{"compound": "triclinic MnSc2VO6", "space_group": "P1", "method": "r2SCAN+U and HSE06", "highest polar LO phonon frequency [cm-1]": 775}
{"compound": "triclinic BiMnVO5", "space_group": "P-1", "method": "r2SCAN+U and HSE06", "highest polar LO phonon frequency [cm-1]": 913}
{"compound": "LaYS3", "space_group": "P21/m", "method": "DFT (r2SCAN)", "highest polar LO phonon frequency [cm-1]": 349}
{"compound": "triclinic C6H12Li2O12S2", "space_group": "P-1", "method": "r2SCAN and r2SCAN+rVV10", "highest polar LO phonon frequency [cm-1]": 3703}
{"compound": "orthorhombic ZnInAlO4", "space_group": "Cmcm", "method": "DFT (r2SCAN)", "highest polar LO phonon frequency [cm-1]": 864}
{"compound": "monoclinic ordered SiTe0.5Se1.5", "space_group": "Cm", "method": "r2SCAN and r2SCAN+rVV10", "highest polar LO phonon frequency [cm-1]": 481}
{"compound": "rhombohedral Ag3VSe3S", "space_group": "R3m", "method": "r2SCAN and r2SCAN+rVV10", "highest polar LO phonon frequency [cm-1]": 405}
{"compound": "hexagonal SrBe3O4", "space_group": "P-62c", "method": "DFT (r2SCAN)", "highest polar LO phonon frequency [cm-1]": 1109}
{"compound": "Sr2GaNbO6", "space_group": "I4/m", "method": "DFT (r2SCAN)", "highest polar LO phonon frequency [cm-1]": 759}
{"compound": "triclinic NiV2F12", "space_group": "P-1", "method": "r2SCAN+U+rVV10 and HSE06", "highest polar LO phonon frequency [cm-1]": 824}
{"compound": "orthorhombic chromium(III) oxide chloride (CrOCl)", "space_group": "Pmmn", "method": "r2SCAN+U+rVV10 and HSE06", "highest polar LO phonon frequency [cm-1]": 699}
{"compound": "orthorhombic lithium iron(II) phosphate (LiFePO4)", "space_group": "Cmcm", "method": "r2SCAN+U and HSE06", "highest polar LO phonon frequency [cm-1]": 1160}
{"compound": "monoclinic La2MoO6", "space_group": "C2/c", "method": "DFT (r2SCAN)", "highest polar LO phonon frequency [cm-1]": 869}
{"compound": "orthorhombic zinc nitride fluoride (Zn2NF)", "space_group": "Pna21", "method": "DFT (r2SCAN)", "highest polar LO phonon frequency [cm-1]": 809}
{"compound": "Cr3BO6", "space_group": "Pnma", "method": "r2SCAN+U and HSE06", "highest polar LO phonon frequency [cm-1]": 1110}
{"compound": "trigonal BaTiTeO6", "space_group": "P312", "method": "DFT (r2SCAN)", "highest polar LO phonon frequency [cm-1]": 723}